Simulation summary

Zn10Ti19O48 in P1 by r2SCANh => volume of the conventional unit cell (Z = 1) 874.7 Å³, volume per atom 11.36 Å³